First-principles data

amorphous (SiO₂)₀.₈(TiO₂)₀.₂ / r2SCAN+rVV10 (remark: a learned potential made the glass; the cells have voids; this method failed its lab check; its conductivities tend to be low) / Allen–Feldman thermal conductivity κ_AF at 300 K 0.915 W/(m K) / coefficient of thermal diffusivity at 300 K 0.525 mm²/s
Co₂Si [Pnma, orthorhombic] / r2SCAN + SOC / magnetic anisotropy energy density 0.36 MJ/m³ / E_MAE 0.035 meV per magnetic atom / μ₀H_K 1.6 T / hardness parameter κ 1.19 / upper bound on (BH)_max 64 kJ/m³ / total spin magnetisation (μ₀M_spin) 0.57 T
CoSeO₃·2H₂O [P2₁/c, monoclinic] / r2SCAN+U / energy above the convex hull 0.0 meV per atom / crystallographic density D_x 3.44 g/cc [observed: density = 3.392 g/cm³ (cobaltomenite, P21/n setting, powder X-ray diffraction)]
D023 MnPd₃, absolute temperature 300 K / r²SCAN / frequency ω at which the normalized cumulative κ_L reaches 50% 77 cm^-1 / frequency ω at which the normalized cumulative κ_L reaches 90% 149 cm^-1
CH₄LiN₃ [P2₁/c, monoclinic] / r2SCAN+rVV10 / layer thickness z_max − z_min from atomic coordinates 6.30 angstrom / interlayer spacing in the crystal 6.97 angstrom / minimum interatomic separation between neighbouring layers 2.17 angstrom
(001)-oriented LuNiAl₂ surface [Cmcm, orthorhombic], thickness t = 6.8 Å / HSE (remark: doubtful: it includes the strain energy of another functional's geometry) / surface energy per unit area 1.9 J/m^2
Zr2Si [I4/mcm] / r²SCAN / absorption cross section per particle volume (C_abs/V) for a small sphere immersed in water, 400 to 700 nm 14 μm²/μm³ / absorption cross section per particle volume (C_abs/V) for a small sphere immersed in water, 700 to 1350 nm 4.8 μm²/μm³
La₃Zn₃Ga₂ [Cmcm, orthorhombic] / r²SCAN / principal EFG component V_zz at the Ga site 1.72 ×10²¹ V/m² / Ga quadrupolar asymmetry parameter η_Q 0.14 / magnitude of the Ga quadrupole coupling constant 7.12 MHz / highest nuclear quadrupole resonance frequency of gallium 3.57 MHz
W2Pt4Ni3 [C2/m], -2.4% uniaxial strain along [100] / optB86b-vdW / DOS near E_F (about ±0.2 eV) 0.472 states/eV per atom
La₃GdZr₄O₁₄ [R3̄m, rhombohedral] / r²SCAN / magnitude of the Gd quadrupole coupling constant 869 MHz / highest nuclear quadrupole resonance frequency of gadolinium 435 MHz
LuCuSn [P6₃mc, hexagonal] / r²SCAN / occupation n_5d per Lu atom 2.3 / occupied Lu 5d band center relative to the Fermi level -2.93 eV / occupation n_4f per Lu atom 14 / occupied Lu 4f band center relative to the Fermi level -5.42 eV / occupation n_3d per Cu atom 9.7 / occupied Cu 3d band center relative to the Fermi level -3.59 eV
tetragonal NaBH₄ [P4₂/nmc, tetragonal], valence-band holes / HSE06 + SOC / Seebeck coefficient at 900 K and a carrier concentration of 1e+18 cm⁻³ 839 μV K⁻¹ / Seebeck coefficient at 900 K and a carrier concentration of 1e+19 cm⁻³ 640 μV K⁻¹ / Seebeck coefficient at 900 K and a carrier concentration of 1e+20 cm⁻³ 443 μV K⁻¹ / Seebeck coefficient at 900 K and a carrier concentration of 1e+21 cm⁻³ 251 μV K⁻¹
BaNi₉ [P3̄, trigonal] / r²SCAN / bulk modulus K 66 GPa
SrAgPO₄ [I4̄, tetragonal] / r2SCAN+D3(BJ) / lowest optical-branch frequency at the BZ center (negative for an imaginary mode) 22.29 cm^-1 / ε_∞ (isotropic average) 2.652 / orientationally averaged refractive index in the long-wavelength limit 1.629 / optical anisotropy Δn (n_e − n_o) -0.027
MnNi₆Sn [P6̄m2, hexagonal] / r²SCAN / occupation n_5p per Sn atom 3.2 / occupied Sn 5p band center relative to the Fermi level -4.70 eV
SrMg2NiF8 [Cmmm] / r2SCAN+U / average nickel spin moment with its induced spin polarisation included 2 μB
YPt2In2 [P-3m1] / r²SCAN / interband ε_2 at 0.5 eV 17 / interband ε_2 at 0.75 eV 13 / interband ε_2 at 1 eV 12 / interband ε_2 at 1.25 eV 16 / interband ε_2 at 1.5 eV 20 / interband ε_2 at 2 eV 23
(100)-oriented W₂C surface [Pnnm, orthorhombic], terminated by a half layer of C over W / r²SCAN / direction-averaged surface stress (tensile positive) 2.2 N/m
Hf4ZrC2N3 [I4mm], (110) surface, 9.1 Å film / PET-OMat-S (machine-learned potential) / surface energy per unit area 1.3 J/m^2
hexagonal La₂O₃, pair made of N replacing O and N replacing O / HSE (remark: the host may rearrange around N_O(+2); a level of N_O–N_O may be missing) / pair binding energy (energy cost of separating the pair) for (N_O–N_O)•• from N_O× + N_O•• 3.44 eV
AlCl₂Br [C2/m, monoclinic] / TPSSh / computed E_g^dir 5.858 eV
AgMg₂InTe₄ [I4̄2m, tetragonal], Ag monovacancy, at the allowed chemical potentials that minimize its formation energy / r2SCAN+rVV10 with HSE06 band edges (remark: further charges may be stable) / ΔH_f (E_F = E_VBM + E_g/2) 0.34 eV
K₂Na₃OsO₆ [C2/m, monoclinic] / r²SCAN / maximum spin moment within an atomic sphere 0.40 μB
ScCu₂Ge₂ [P4/nmm, tetragonal] / r²SCAN / density of states at the Fermi level 0.30 per eV per atom